## lithium borocarbide (LiBC) (#194)
PBEsol results
cell volume V: 45.20 Å³
number of formula units Z: 2

## CuIn2 (#164)
MS1 results
cell volume V: 123.8 Å³
number of formula units Z: 2

## Hg2Cs2Br2ICl3 (#6)
GAM results
cell volume: 445.6 Å³
number of formula units Z: 1
volume per atom: 44.56 Å³

## GeSe2O6 (#14)
MACE-MPA-0+D3(BJ) (machine-learned potential) results
remark: doubtful: it relaxed to a cell whose proportions differ from the given one's by over 8%
volume of the conventional unit cell: 252.5 Å³
number of formula units Z: 2

## AlTiN (#119)
PBEsol results
cell volume V: 140.1 Å³
number of atoms in the cell: 12

## Rh5Cr (#65)
PBEsol results
cell volume: 158.2 Å³
number of formula units Z: 2
volume per atom: 13.18 Å³

## Zn3CaSe4 (#215)
HSE06 results
cell volume (Z = 1): 207.9 Å³
volume per atom: 25.99 Å³

## Al2Ag4TiSc (#123)
r2SCAN+rVV10 results
conventional cell volume: 134.5 Å³
number of atoms in the cell: 8
volume per atom: 16.81 Å³

## HfZr3O8 (I-42m)
PBEsol results
unit cell volume (24 atoms): 264.5 Å³
volume per atom: 11.02 Å³

## Ca2WO5 (C2)
PBEsol results
volume of the conventional unit cell: 237.9 Å³
number of formula units Z: 2
volume per atom: 14.87 Å³

## GdPd2GaSi2 (Cmmm)
PET-OMat-S (machine-learned potential) results
cell volume: 205.5 Å³
number of atoms in the cell: 12
volume per atom: 17.13 Å³

## AgNaF2 (#166)
r2SCAN+rVV10 results
volume of the conventional unit cell (hexagonal axes): 156.4 Å³
number of formula units Z: 3
volume per atom: 13.03 Å³